DFT results

ordered Sn0.25Ge0.75O2 in C2/m, No. 12, neutral oxygen self-interstitial, 36-atom cell by DFT-HSE06 → maximum host-atom displacement Δr_max 0.694 Å
B2 Ba1 O6 Sc1 in R-3, No. 148, neutral scandium self-interstitial, 30-atom cell by DFT-PBEsol → maximum host-atom displacement Δr_max 0.949 Å